According to PBEsol+DMFT at 600 K, Ta3HfN6 (No. 11) (double counting: following, bands: pbesol, kelvin: 600) has a magnetic-ion contribution to the states at the poorer edge of the DMFT gap (0 if there is no gap or a wide band sets it) of 0.00 %.

At the PBEsol+DMFT at 600 K with a fixed double counting level, CoFeSi2 (No. 4) shows a magnetic-ion contribution to the states at the poorer edge of the DMFT gap (0 if there is no gap or a wide band sets it) of 0.00 % and an average long-lived magnetic moment of the Fe atoms from DMFT of 0.42 μ_B.

According to r2SCAN+DMFT at 600 K with a fixed double counting, GaFeCo2 (No. 225) (double counting: fixed, bands: r2scan, kelvin: 600) has a magnetic-ion contribution to the states at the poorer edge of the DMFT gap (0 if there is no gap or a wide band sets it) of 0.00 % and an average long-lived magnetic moment of the Fe atoms from DMFT of 2.61 μ_B.

According to r2SCAN+DMFT at 600 K with a fixed double counting, CrMnAlC (Pmma) (double counting: fixed, bands: r2scan, kelvin: 600) has a magnetic-ion contribution to the states at the poorer edge of the DMFT gap (0 if there is no gap or a wide band sets it) of 0.00 %.

According to r2SCAN+DMFT at 600 K with a fixed double counting, GaCo4Ge3 (No. 146) (double counting: fixed, kelvin: 600) has a magnetic-ion contribution to the states at the poorer edge of the DMFT gap (0 if there is no gap or a wide band sets it) of 0.00 %.

At the r2SCAN+DMFT at 600 K level, RhCa2O4 (No. 64) shows a magnetic-ion contribution to the states at the poorer edge of the DMFT gap (0 if there is no gap or a wide band sets it) of 0.00 %.

At the r2SCAN+DMFT at 600 K with a fixed double counting level, NbTi2Si (No. 86) (double counting: fixed, bands: r2scan, kelvin: 600) shows a magnetic-ion contribution to the states at the poorer edge of the DMFT gap (0 if there is no gap or a wide band sets it) of 0.00 %.

According to r2SCAN+DMFT at 600 K with a fixed double counting, PbTi3N (No. 221) (double counting: fixed, bands: r2scan, kelvin: 600) has a magnetic-ion contribution to the states at the poorer edge of the DMFT gap (0 if there is no gap or a wide band sets it) of 0.00 %.

At the r2SCAN+DMFT at 600 K with J = 0.4 eV and a fixed double counting level, Fe2MnB4 (No. 71) (j: 0.4, double counting: fixed, bands: r2scan, kelvin: 600) shows a magnetic-ion contribution to the states at the poorer edge of the DMFT gap (0 if there is no gap or a wide band sets it) of 0.00 %.

According to r2SCAN+DMFT at 600 K with a fixed double counting, Ga4Co2Mn (No. 65) (double counting: fixed, kelvin: 600) has a magnetic-ion contribution to the states at the poorer edge of the DMFT gap (0 if there is no gap or a wide band sets it) of 0.00 %.

At the PBEsol+DMFT at 600 K with a fixed double counting level, Ni3YLa6Ca2N9 (No. 12) (double counting: fixed, bands: pbesol, kelvin: 600) shows a magnetic-ion contribution to the states at the poorer edge of the DMFT gap (0 if there is no gap or a wide band sets it) of 0.00 %.

According to PBEsol+DMFT at 600 K with a fixed double counting, Ti4Zn3CuN8 (No. 1) (double counting: fixed, bands: pbesol, kelvin: 600) has a magnetic-ion contribution to the states at the poorer edge of the DMFT gap (0 if there is no gap or a wide band sets it) of 0.00 %.